Simulation summary

Calculations on WTaC2 in Pmm2 with r2SCAN yield a unit cell volume of 43.73 Å³ and a number of formula units Z of 1.
With LDA, we obtain for AlB2-type ZrB₂ a unit cell volume of 29.70 Å³ and a number of formula units Z of 1.
With r2SCAN+rVV10, we obtain for Pt₂TeSe in R3m, #160 a unit cell volume (hexagonal axes) of 254.8 Å³ and a number of formula units Z of 3.
With PBEsol, we obtain for Bi₆La₃SbAs₂ in C2/m, #12 a unit cell volume of 668.9 Å³ and a number of atoms in the cell of 24.
With MS-PBEl, we obtain for CrPdNi4 in F-43m (remark: not the ground state) a unit cell volume (Z = 4) of 288.0 Å³.
Calculations on TaInO₄ in Cmmm, #65 with PBE yield a unit cell volume (Z = 2) of 152.8 Å³.
Calculations on In₄Sb₃Se in Cmmm, #65 with BEEF-vdW yield a unit cell volume (Z = 2) of 466.8 Å³.
Calculations on Zn4OS3 in Pmn21 with r2SCAN yield a unit cell volume of 277.2 Å³ and a number of formula units Z of 2.
With r2SCAN+rVV10, we obtain for Zn₃MgTe₄ in I-42m, #121 a unit cell volume of 470.4 Å³ and a number of atoms in the cell of 16.
Calculations on MoLu₃O₆ in R-3, #148 with PET-OMat-S (machine-learned potential) yield a unit cell volume (hexagonal axes) of 817.1 Å³ and a number of formula units Z of 6.
With r2SCAN, we obtain for CdRh in P6₃/mmc, #194 a unit cell volume of 79.94 Å³ and a number of formula units Z of 2.
Calculations on SnSiO₄ in P-42₁m, #113 with LAK yield a unit cell volume (12 atoms) of 119.2 Å³ and a volume per atom of 9.930 Å³.
Calculations on Ga₂CuAsS₂ in I-4m2, #119 with r2SCAN yield a unit cell volume (Z = 2) of 239.4 Å³.
With r2SCAN+rVV10, we obtain for SiBiTe3 in P-31m a unit cell volume (10 atoms) of 338.4 Å³.
With r2SCAN+rVV10, we obtain for AgRb₂SbCl₆ in P2₁/c, #14 a unit cell volume (Z = 2) of 572.0 Å³ and a volume per atom of 28.60 Å³.
With PBEsol, we obtain for In3GaO6 in R3 a unit cell volume (hexagonal axes, 30 atoms) of 357.3 Å³.
Calculations on MnCrNb₂ in Fm-3m, #225 with r2SCAN-L yield a unit cell volume of 232.1 Å³, a number of atoms in the cell of 16 and a volume per atom of 14.50 Å³.
With PBE+U, we obtain for Ta3VO10 in Amm2 a unit cell volume (28 atoms) of 465.6 Å³.
Calculations on Ti₂BaRaSi₃O₁₂ in P2₁3, #198 with r2SCAN yield a unit cell volume (76 atoms) of 1007 Å³ and a volume per atom of 13.25 Å³.
With HSE06, we obtain for NaAg3ZrSeS3 in R3m a unit cell volume (hexagonal axes) of 713.7 Å³, a number of formula units Z of 3 and a volume per atom of 26.43 Å³.
With r2SCAN, we obtain for Cu₂EuLiP₂ in P-3m1, #164 a unit cell volume of 93.84 Å³ and a number of atoms in the cell of 6.
Calculations on AuLu₈Na₇S₁₆ in C2, #5 with HSE06 yield a unit cell volume of 1426 Å³ and a number of formula units Z of 2.
Calculations on NaCdPS4 in I-4 with PBEsol yield a unit cell volume of 365.4 Å³ and a number of formula units Z of 2.
With HSEsol, we obtain for In15RhTe8S16 in Cm a unit cell volume of 2468 Å³ and a number of atoms in the cell of 80.